Ag₂LaO₄ (C2/c); r2SCAN meta-GGA; upper limit of the phonon spectrum: 580 1/cm; highest zone-center longitudinal optical phonon frequency: 575 1/cm; phonon band center: 284 1/cm; θD (from mean phonon frequency): 546 K; largest phonon band gap: 17 1/cm; vibrational zero-point energy: 52.9 meV atom⁻¹
C6H20N2O8P2 (P21/c); r²SCAN+rVV10; splitting of the top two valence bands: 0.00 eV
I4mm Pb2ZrTiO6(100) [perovskite (110)] on F-43m BAs(110); r²SCAN+rVV10; shortest nearest-neighbour distance across the interface: 1.43 angstrom
chalcopyrite GeP₂Zn (I4̄2d); r2SCAN meta-GGA; Debye velocity vD: 4.00 km s⁻¹; fastest elastic wave speed in any crystal direction: 6.55 km s⁻¹; slowest speed of sound in any crystal direction: 3.02 km s⁻¹; characteristic acoustic impedance of the polycrystalline material: 25.7 MRayl; Cahill's glass limit of the phonon thermal conductivity at 300 K: 0.90 W/(m K)
AsCuO₃ (Pmma); r²SCAN+rVV10; O 2p orbital occupancy per atom: 5.0; centroid of the occupied O 2p PDOS (EF = 0): -4.85 eV
Cl₅MnSc (C2/c), uudd state; HSE06 hybrid DFT; maximum spin magnetic moment on a single atom: 4.286 Bohr magnetons; energy relative to the solution from a ferromagnetic initial guess: -1.034 meV per Mn atom
MnO₆PbTe (P312); r²SCAN+U; formation enthalpy: -1.5 eV atom⁻¹
WMo4Si3 (I4/mcm); r2SCAN meta-GGA; ⟨ε2^inter⟩ (800–2500 nm): 58
AgI₄Ir (C2/m); r²SCAN+rVV10; hole eff. mass (b direction): 0.37 mₑ; valence-band hole effective mass at an angle of 15° to the reciprocal axis c*: 0.99 mₑ; effective mass of holes at 15° to the a-axis: 1.9 mₑ
CdGaON (Pca21), N on O's site; DD-RSH-CAM; (1-/0) acceptor level above the valence band: 1.40 eV; (1-/0) acceptor level below the conduction band: 0.68 eV
amorphous Hf67Mg33 oxynitride with 13% N; r²SCAN+rVV10 (remark: a learned potential made the glass); mass density: 8.11 g/cc
V9W4 (R-3m); r2SCAN meta-GGA; PDOS(EF) of vanadium 3d orbitals per eV per atom of V: 0.57; PDOS(EF) of tungsten 5d orbitals per eV per atom of W: 0.38